When Hg₂W₂O₇ [#2] is calculated with r2SCAN, the total spin moment is 0.00 μB per formula unit.
We ran HSE06 on HfTi₃O₈ [#13] and found that its net moment is 0.00 μB/formula unit.
We ran r2SCAN on CaFe₂Al₁₀ [#63] and found that its magnetic moment is 1.81 μB per formula unit.
When rhombohedral BiFeO₃ is calculated with LC-ωPBE, the magnetic moment per formula unit is 0.00 μB.
When chalcopyrite AgAlSe₂ [#122] is calculated with r2SCAN+rVV10, the total magnetic moment per formula unit is 0.00 μB.
We ran PBE0 on YVO4 [I41/amd] and found that its total spin moment is 0.00 μB per formula unit.
We ran r2SCAN+rVV10 on CsBaBi [#216] and found that its net moment per formula unit is 0.00 μB.
When MnFe2Ni [R-3m] is calculated with HSE06 (remark: another spin order may be lower), the total magnetic moment is 10.90 μB/formula unit.
We ran WC on CoV [#221] and found that its magnetic moment per formula unit is 1.86 μB.
When half-Heusler GdNiBi is calculated with r2SCAN, the magnetic moment per formula unit is 0.00 μB.
When YIrCuIn [#216] is calculated with r2SCAN, the total spin moment per formula unit is 0.00 μB.
When V2Mn2O5F7 [C2] is calculated with r2SCAN (remark: another spin order may be lower), the total spin moment per formula unit is 6.99 μB.